Computed values

At the r²SCAN0 level, B19 TiPt shows a unit cell volume of 60.96 Å³ and a number of atoms in the cell of 4. According to PBEsol, rhombohedral KSe3Br (space group #160) has a unit cell volume (hexagonal axes) of 494.1 Å³, a number of atoms in the cell of 15 and a volume per atom of 32.94 Å³. At the AM05 level, RbLi2As (space group Fm-3m) shows a unit cell volume of 343.6 Å³ and a number of formula units Z of 4. At the r2SCAN level, rhombohedral potassium scandium selenide (KScSe2) (space group #166) shows a cell volume (hexagonal axes, 12 atoms) of 313.3 Å³ and a volume per atom of 26.11 Å³. At the r²SCAN+U level, orthorhombic rubidium potassium manganese oxide (Rb2KMnO4) (space group #44) shows a cell volume V (Z = 2) of 323.2 Å³ and a volume per atom of 20.20 Å³. According to r²SCAN+D3(BJ), trigonal Zr3S4Se2 (space group #156) has a volume of the unit cell of 212.8 Å³ and a number of formula units Z of 1. At the PBEsol level, Hf5Cr (space group P4/mmm) shows a cell volume V of 118.0 Å³ and a number of formula units Z of 1. At the HSE06 level, Be2BCN (space group R3m) shows a unit cell volume (hexagonal axes) of 101.5 Å³, a number of atoms in the cell of 15 and a volume per atom of 6.770 Å³. At the r2SCAN level, Mg2STe (space group R3m) shows a unit cell volume (hexagonal axes) of 999.2 Å³, a number of formula units Z of 9 and a volume per atom of 27.76 Å³. According to PBEsol, orthorhombic yttrium manganese tin silicide (Y2Mn4SnSi3) (space group #38) has a cell volume V of 325.2 Å³ and a number of formula units Z of 2. According to r²SCAN+rVV10, Ba2MnSb2 (space group Ibam) has a unit cell volume (Z = 4) of 721.2 Å³. At the PBEsol level, rhombohedral Ge4S3Te (space group #160) shows a unit cell volume (hexagonal axes) of 576.5 Å³ and a number of atoms in the cell of 24. According to LDA, Si clathrate VIII has a unit cell volume of 997.2 Å³ and a number of atoms in the cell of 46. At the PBEsol level, tetragonal intermetallic MnAu4 (space group #87) shows a unit cell volume of 163.6 Å³ and a number of atoms in the cell of 10. At the LDA level, orthorhombic sodium lithium sulfide (Na5LiS6) (space group #38) shows a unit cell volume of 486.7 Å³ and a number of atoms in the cell of 24. According to PBEsol, orthorhombic GeSi2 (space group #74) has a unit cell volume of 250.4 Å³, a number of atoms in the cell of 12 and a volume per atom of 20.87 Å³. At the r²SCAN+rVV10 level, VTe2 (space group P-6m2) shows a volume of the conventional unit cell (Z = 4) of 312.1 Å³. According to PBEsol, hexagonal barium molybdenum selenide (BaMo3Se3) (space group #176) has a volume of the conventional unit cell (Z = 2) of 302.6 Å³. At the PBE+D3(BJ) level, hexagonal zirconium selenide (ZrSe2) (space group #194) shows a volume of the conventional unit cell of 146.5 Å³, a number of formula units Z of 2 and a volume per atom of 24.41 Å³. According to PET-OMat-S (machine-learned potential), hexagonal titanium nitride (TiN) (space group #187) has a unit cell volume of 19.73 Å³ and a number of formula units Z of 1. At the PET-OMAD-S (machine-learned potential) level, cubic IrAsTe (space group #198) shows a unit cell volume (Z = 4) of 236.3 Å³ and a volume per atom of 19.69 Å³. At the PET-OMat-S (machine-learned potential) level, orthorhombic manganese chromium carbide (MnCrC2) (space group #38) shows a unit cell volume (8 atoms) of 62.92 Å³ and a volume per atom of 7.866 Å³. According to r²SCAN+U, triclinic lithium vanadium fluoride (Li2V2F7) (space group #2) has a unit-cell volume of 275.0 Å³ and a number of formula units Z of 2. According to LDA+U, monoclinic scandium indium copper oxide (ScIn2Cu3O6) (space group #12) has a volume of the conventional unit cell of 311.4 Å³ and a number of atoms in the cell of 24. At the HSE06 level, monoclinic magnesium aluminum fluoride (MgAlF5) (space group #8) shows a unit cell volume (14 atoms) of 166.3 Å³. At the r2SCAN level, tetragonal calcium lanthanum selenide (CaLaSe2) (space group #141) shows a unit cell volume (16 atoms) of 437.8 Å³. At the PET-OMAD-S (machine-learned potential) level, rhombohedral ZnPbPAs (space group #160) shows a unit cell volume (hexagonal axes) of 295.7 Å³ and a number of atoms in the cell of 12. At the PBE level, trigonal intermetallic Mn2Pd (space group #164) (remark: doubtful) shows a volume of the conventional unit cell of 37.11 Å³ and a number of formula units Z of 1. At the r2SCAN level, hexagonal scandium nickel boride (ScNi2B) (space group #180) shows a volume of the conventional unit cell (Z = 3) of 144.5 Å³. At the r2SCAN level, tetragonal calcium gold zinc germanide (Ca2AuZn4Ge3) (space group #115) shows a unit cell volume of 189.7 Å³ and a number of formula units Z of 1. At the LDA level, MnTiO3 (space group Imma) (remark: not the ground state) shows a volume of the unit cell of 200.0 Å³ and a number of atoms in the cell of 20. According to LDA, Nb2W2SSe7 (space group P3m1) has a unit cell volume (12 atoms) of 238.6 Å³ and a volume per atom of 19.88 Å³.